Calculated properties

Formula & Space group & experiment & Functional & Result \\
\hline
Ga3 Mn1 Th1 & P4₂/mmc, tetragonal & - & DFT (r2SCAN) & ρ_calc 8.62 g cm⁻³; energy relative to competing phases 41 meV atom⁻¹; cohesive energy per atom 4.04 eV atom⁻¹; N(EF) 0.34 per eV per atom \\
S3 Ti1 Y1 & Pnma, orthorhombic & - & r2SCAN+rVV10 & ρ_calc 3.95 g cm⁻³; cohesive energy per atom 5.71 eV atom⁻¹; N(EF) 0.151 per eV per atom \\
In1 Li1 Pb2 & P2/m, monoclinic & - & DFT (r2SCAN) & ρ_calc 8.30 g cm⁻³; cohesive energy per atom 2.53 eV atom⁻¹; N(EF) 0.36 per eV per atom \\
Ac1 Bi2 Cl1 O4 & P4/mmm, tetragonal & - & DFT (r2SCAN) & ρ_calc 8.31 g cm⁻³; energy relative to competing phases -3 meV atom⁻¹; cohesive energy per atom 4.73 eV atom⁻¹ \\
BiTeIO6 & P21 & - & r2SCAN+rVV10 & ρ_calc 7.00 g cm⁻³; energy relative to competing phases 73 meV atom⁻¹; cohesive energy per atom 3.53 eV atom⁻¹ \\
B4 Lu1 Re1 & Cmmm, orthorhombic & - & DFT (r2SCAN) & ρ_calc 11.15 g cm⁻³; energy relative to competing phases 34 meV atom⁻¹; cohesive energy per atom 6.69 eV atom⁻¹; N(EF) 0.30 per eV per atom \\
Co2 Na1 Ni1 O6 & C2/m, monoclinic & - & DFT (r2SCAN) & ρ_calc 4.38 g cm⁻³; cohesive energy per atom 4.54 eV atom⁻¹; N(EF) 0.06 per eV per atom \\
Al1 H1 Hf2 & I4/mcm, tetragonal & - & DFT (r2SCAN) & ρ_calc 10.30 g cm⁻³; energy relative to competing phases -35 meV atom⁻¹; cohesive energy per atom 5.17 eV atom⁻¹; N(EF) 0.36 per eV per atom \\
Bi2 Ca1 Sr2 & P3̄m1, trigonal & - & DFT (PBEsol) & ρ_calc 5.609 g cm⁻³; mean nearest-neighbour distance 3.331 angstrom; unit cell dimension a 5.535 angstrom; lattice constant c 7.065 angstrom; average Sr-site bond length (4 nearest neighbors) 3.329 angstrom \\
Br1 O1 Rb3 & Pm3̄m, cubic & - & DFT (r2SCAN) & ρ_calc 3.56 g cm⁻³; energy relative to competing phases 13 meV atom⁻¹; cohesive energy per atom 2.71 eV atom⁻¹ \\
Cr1 Mn1 O4 Zn1 & C2/c, monoclinic & Cr1 Mn1 O4 Zn1 (I41/amd): density 5180 kg/m³, or 5.18 g/cm³ & DFT (r2SCAN) & ρ_calc 5.37 g cm⁻³; energy relative to competing phases 11 meV atom⁻¹; cohesive energy per atom 4.92 eV atom⁻¹ \\
FeB & P-6m2 & FeB (Pnma): density 6.75 g/cm³ & DFT (r2SCAN) & ρ_calc 6.90 g cm⁻³; cohesive energy per atom 5.36 eV atom⁻¹; N(EF) 0.339 per eV per atom \\
Fe7RhH & Pmm2 & - & DFT (r2SCAN) & ρ_calc 8.24 g cm⁻³; energy relative to competing phases 13 meV atom⁻¹; cohesive energy per atom 4.55 eV atom⁻¹; N(EF) 0.34 per eV per atom \\
Li1 N1 O1 Th1 & Pnma, orthorhombic & - & DFT (r2SCAN) & ρ_calc 7.61 g cm⁻³; energy relative to competing phases 17 meV atom⁻¹; cohesive energy per atom 6.10 eV atom⁻¹ \\
Cu2GaAlSe4 & P-42c & - & DFT (r2SCAN) & ρ_calc 5.16 g cm⁻³; energy relative to competing phases 7 meV atom⁻¹; cohesive energy per atom 3.70 eV atom⁻¹ \\
TmAgTe2 & P-421m & density 7.78 g/cm³ (tetragonal, AgGdTe2 type, X-ray) & HSEsol & ρ_calc 7.94 g cm⁻³; energy relative to competing phases -17 meV atom⁻¹ \\
F2 O1 P2 Si1 & P1̄, triclinic & - & r2SCAN+rVV10 & ρ_calc 2.51 g cm⁻³; energy relative to competing phases 28 meV atom⁻¹; cohesive energy per atom 4.92 eV atom⁻¹ \\
Cd3 V1 & I4/mmm, tetragonal & - & DFT (PBEsol) & ρ_calc 8.439 g cm⁻³; mean nearest-neighbour distance 2.960 angstrom; unit cell dimension a 4.186 angstrom; lattice constant c 8.718 angstrom; average Cd-site bond length (12 nearest neighbors) 3.001 angstrom \\
UTiSb & P4/nmm & - & DFT (PBE) & ρ_calc 9.78 g cm⁻³; energy relative to competing phases 178 meV atom⁻¹; cohesive energy per atom 4.92 eV atom⁻¹; N(EF) 1.85 per eV per atom \\
CsTiTe2 & C2/c & - & DFT (r2SCAN) & ρ_calc 4.23 g cm⁻³; energy relative to competing phases -26 meV atom⁻¹; cohesive energy per atom 3.59 eV atom⁻¹ \\
Cl4 Fe1 Tl1 & Ama2, orthorhombic & - & DFT (PBE) & ρ_calc 3.23 g cm⁻³; energy relative to competing phases -99 meV atom⁻¹; cohesive energy per atom 3.07 eV atom⁻¹ \\
Ge1 Se4 Tl2 Zn1 & I4̄2m, tetragonal & - & r2SCAN+rVV10 & ρ_calc 6.94 g cm⁻³; energy relative to competing phases -5 meV atom⁻¹; cohesive energy per atom 3.19 eV atom⁻¹ \\
La1 Mo1 N3 & R3c, rhombohedral & - & r2SCAN+D4 & ρ_calc 7.08 g cm⁻³; energy relative to competing phases -65 meV atom⁻¹ \\
Ni2 Si1 Y2 & Immm, orthorhombic & - & DFT (r2SCAN) & ρ_calc 6.04 g cm⁻³; energy relative to competing phases 9 meV atom⁻¹; cohesive energy per atom 5.09 eV atom⁻¹; N(EF) 0.69 per eV per atom \\